First-principles data

r²SCAN run on Ga2O3 in P63/mmc finished: unit cell volume (10 atoms) = 101.9 Å³